Simulation summary

C3 Hf2 Ti1 (P-3m1) by DFT (PBEsol) -> conventional cell volume (6 atoms) 68.79 Å³
spinel CoRh2O4 by DFT (PBE) -> conventional cell volume 628.0 Å³, number of atoms in the cell 56, volume per atom 11.21 Å³
Li1 Nb1 O3 (Amm2) by MACE-MPA-0 (machine-learned potential) -> conventional cell volume (10 atoms) 131.0 Å³
cubic LuH2 by r2SCAN meta-GGA -> conventional cell volume 125.3 Å³, number of atoms in the cell 12
Br4 Fe1 Rb1 (P4/mmm) by DFT (PBEsol) -> conventional cell volume (6 atoms) 204.1 Å³
SnGe (F-43m) by DFT (PBEsol) -> conventional cell volume (8 atoms) 228.5 Å³
Ba2 Ce1 O4 (P21/c) by r2SCAN meta-GGA -> conventional cell volume (14 atoms) 266.1 Å³
Au1 Sn2 (Pnnm) by HSE06 hybrid DFT -> conventional cell volume (6 atoms) 151.6 Å³
In6P2As3Sb (Cm) by DFT (PBEsol) -> conventional cell volume (Z = 2) 676.1 Å³, volume per atom 28.17 Å³
demicheleite-(Cl) (BiSCl) by r2SCAN+D3(BJ) -> conventional cell volume (Z = 4) 309.0 Å³
As2 In3 Sb1 (P3m1) by PET-OMat-S (machine-learned potential) -> conventional cell volume (Z = 1) 191.6 Å³, volume per atom 31.93 Å³
Sn3Pb3C4Ge2 (P3m1) by rev-vdW-DF2 -> conventional cell volume 257.3 Å³, number of formula units Z 1
K2Hg3Sn2S8 (Aea2) by DFT (PBE) -> conventional cell volume 1798 Å³, number of atoms in the cell 60, volume per atom 29.97 Å³
CaLaCd (I4mm) by SevenNet-l3i5 (machine-learned potential) (remark: doubtful: it relaxed to a cell whose proportions differ from the given one's by over 8%) -> conventional cell volume 197.6 Å³, number of atoms in the cell 6
In2 O5 Ti1 (Cmcm) by r2SCAN+rVV10 -> conventional cell volume 424.0 Å³, number of formula units Z 4
Al1 B4 Tb1 (Pbam) by r2SCAN meta-GGA -> conventional cell volume (Z = 4) 246.0 Å³, volume per atom 10.25 Å³